Simulation summary

[r2SCAN] Cr₃Mo (space group Cmcm, orthorhombic), (112) slab: surface energy σ = 2.93 J/m²
[r2SCAN+rVV10] C₁₂H₆KN₄O₂S (space group P2₁/m, monoclinic), (001) slab, outermost layer H, subsurface H and C: surface energy σ = 0.16 J/m²
[r2SCAN] AlPd₃La₃ (space group Cmcm, orthorhombic), (021) slab: surface energy σ = 0.97 J/m²
[r2SCAN] ZrSiSb (space group Pnma), (100) surface: surface energy σ = 1.24 J/m²
[r2SCAN] Sc3AlN (space group Pm-3m), (210) surface: surface energy σ = 1.94 J/m²
[optB86b-vdW] Bi₂Ti (space group I4/mcm, tetragonal), (101) slab, 6.7 Å thick film (remark: doubtful: it includes the strain energy of another functional's geometry): surface energy σ = 0.90 J/m²
[LDA] Co2Ga3 (space group P-3m1), (02-21) surface, no spin: surface energy σ = 1.85 J/m²
[r2SCAN+rVV10] C₁₈H₃₆La₂O₁₈S₆ (space group P1̄, triclinic), (011̄) slab, outermost layer H (out of CH₂), subsurface O, H (out of H₂S), a half layer of H, HS (out of H₂S), CH (out of CH₂) and CO: surface energy σ = 0.30 J/m²
[r2SCAN] Cu₃TeS₃Cl (space group R3m, rhombohedral), (011̄2) slab (remark: may be polar): surface energy σ = 0.29 J/m²
[HISS] GdO2 (space group C2/m), (010) surface, 7.8 Å film (remark: doubtful: it includes the strain energy of another functional's geometry): surface energy σ = 1.33 J/m²
[r2SCAN] YScPd2 (space group Fm-3m), (110) surface, 4.8 Å film: surface energy σ = 1.06 J/m²
[PBEsol] NaCl-type NdTe, (100) slab: surface energy σ = 0.39 J/m²
[r2SCAN] AlCu₃Ti₂ (space group P6₃/mmc, hexagonal), (101̄0) slab: surface energy σ = 1.97 J/m²
[PET-MAD-S 1.6 (machine-learned potential)] ordered Mg₀.₅Cd₀.₅S (space group Cm, monoclinic), (010) slab, 6.1 Å thick film: surface energy σ = 0.61 J/m²
[r2SCAN] FeCrAs₂ (space group Pnnm, orthorhombic), (011) slab (remark: perhaps lowered by a distortion): surface energy σ = 1.10 J/m²
[HISS] Sn₃PdPt₂La₂Ca (space group Amm2, orthorhombic), (110) slab, 7.9 Å thick film (remark: doubtful: it includes the strain energy of another functional's geometry): surface energy σ = 1.16 J/m²
[r2SCAN] CuNb2CS2 (space group P3m1), (10-11) surface: surface energy σ = 1.00 J/m²
[r2SCAN] ZnCd₈Mg₁₅Te₈Se₁₆ (space group P1, triclinic), (111̄) slab: surface energy σ = 0.37 J/m²
[r2SCAN+rVV10] Tl3BiCl6 (space group P42/m), (001) surface, ending in 2 Cl over Tl3BiCl2: surface energy σ = 0.22 J/m²
[r2SCAN+rVV10] LiBaMgAlSiN4 (space group P42), (110) surface: surface energy σ = 1.50 J/m²
[r2SCAN+rVV10] MoHgTl₆P₈O₁₆F₁₆ (space group C2/m, monoclinic), (111) slab (remark: perhaps lowered by a distortion): surface energy σ = 0.22 J/m²
[r2SCAN] α-Zn₃P₂O₈, (112̄) slab, outermost layer Zn, subsurface ZnO₂: surface energy σ = 0.71 J/m²
[r2SCAN+rVV10] GaPdMgLi (space group F4̄3m, cubic), (110) slab: surface energy σ = 1.22 J/m²
[r2SCAN] Rh₆Na₁₁KF₃₆ (space group P3, trigonal), (011̄1) slab: surface energy σ = 0.33 J/m²
[r2SCAN+U+rVV10] NaMo6Cl13 (space group P-1), (01-1) surface, ending in Na (out of NaCl) over Cl (out of NaCl) and Cl: surface energy σ = 0.15 J/m²
[r2SCAN] Fe2NiGa4 (space group I4/mmm), (112) surface: surface energy σ = 1.63 J/m²
[r2SCAN] Au₁₀CaK (space group Pmmm, orthorhombic), (010) slab: surface energy σ = 0.72 J/m²
[r2SCAN+rVV10] SiSeS (space group Ima2, orthorhombic), (010) slab, outermost layer Se, subsurface S: surface energy σ = 0.13 J/m²
[HSE06] Mo₄W₅Nb (space group P4/mmm, tetragonal), (101) slab, 12.4 Å thick film (remark: doubtful: it includes the strain energy of another functional's geometry): surface energy σ = 3.99 J/m²
[r2SCAN] MgNi4As2 (space group P42/mnm), (111) surface, no spin: surface energy σ = 1.22 J/m²
[r2SCAN+rVV10] PON (space group I2₁2₁2₁, orthorhombic), (100) slab: surface energy σ = 1.42 J/m²
[r2SCAN] ordered W₀.₇₅Mo₀.₂₅ (space group Pm3̄n, cubic), (111) slab: surface energy σ = 3.73 J/m²